DFT results

* tetragonal SrCuSF [P4/nmm]: PET-MAD-S 1.6 (machine-learned potential) unit cell volume 134.2 Å³, number of atoms in the cell 8
* triclinic Ba$_8$Sr$_8$Y$_8$Al$_5$Si$_3$O$_{37}$N$_3$ [P1]: DFT-r2SCAN unit cell volume (72 atoms) 1018 Å³
* monoclinic K$_2$BaI$_4$ [Cc]: r²SCAN+rVV10 unit cell volume 1151 Å³, number of formula units Z 4, volume per atom 41.10 Å³
* monoclinic SrScH$_5$ [C2/c]: DFT-r2SCAN unit cell volume (28 atoms) 314.2 Å³
* monoclinic ZrPtZn$_3$ [P2$_1$/m]: DFT-r2SCAN unit cell volume 157.4 Å³, number of formula units Z 2
* Th3N4 [R-3m]: vdW-DF3-opt2 unit cell volume (hexagonal axes, Z = 3) 352.4 Å³, volume per atom 16.78 Å³
* NbTa3Si4 [Pmm2]: PET-OMAD-S (machine-learned potential) unit cell volume (8 atoms) 125.1 Å³, volume per atom 15.63 Å³
* tetragonal MgGeN$_2$ [I$\bar{4}$2d]: r²SCAN+rVV10 unit cell volume 186.4 Å³, number of formula units Z 4
* tetragonal Ag$_2$InBSe$_4$ [I$\bar{4}$]: PET-OMAD-S (machine-learned potential) unit cell volume 365.1 Å³, number of formula units Z 2, volume per atom 22.82 Å³
* Na3OsBr8 [C222]: r²SCAN+rVV10 unit cell volume (Z = 2) 712.6 Å³, volume per atom 29.69 Å³
* orthorhombic Cs$_2$LaF$_5$ [Cmcm]: PBE0 unit cell volume (32 atoms) 749.1 Å³
* cubic AgBC$_4$As$_4$ [P$\bar{4}$3m]: DFT-r2SCAN unit cell volume (Z = 1) 306.6 Å³